- In1 O6 Sc3 (Cm): SevenNet-0 (machine-learned potential) conventional cell volume (Z = 2) 253.8 Å³
- Ba3 I2 Tl1 (Immm): r2SCAN+rVV10 conventional cell volume 530.0 Å³, number of formula units Z 2, volume per atom 44.17 Å³
- Au1 Hg1 Y4 (P4/mmm): MACE-MPA-0 (machine-learned potential) conventional cell volume 167.5 Å³, number of formula units Z 1
- Ag1 Bi1 F1 N1 (P3m1): PBE+D3(BJ) conventional cell volume (Z = 1) 73.24 Å³, volume per atom 18.31 Å³
- Ga5 La1 Ni2 (Immm): PET-OMat-S (machine-learned potential) conventional cell volume (Z = 2) 276.4 Å³, volume per atom 17.28 Å³
- B1 RbBr: r2SCAN+rVV10 conventional cell volume 321.0 Å³, number of formula units Z 4
- ordered Si0.5Ge0.25Sn0.25 (P-4m2): DFT-r2SCAN conventional cell volume (4 atoms) 96.63 Å³
- Ag1 O2 Rb1 (Cmcm): r2SCAN+D4 conventional cell volume 330.5 Å³, number of formula units Z 4